DFT results

Ba3InP3 (space group Pnma) | r2SCAN+rVV10 | me* (DOS): 0.57 m_e | effective density of states at the conduction band edge at 300 K: 1.1e+19 per cm³ | energy of the next conduction band above the lowest one: 0.13 eV | hole eff. mass: 1.1 m_e | hole density-of-states effective mass: 1.6 m_e | effective density of states for holes at T = 300 K: 5.2e+19 per cm³
Zr7Ni3 (space group P63mc) | r²SCAN | ρλ figure of merit along the worst transport axis: 30.6 ×10⁻¹⁶ Ω m²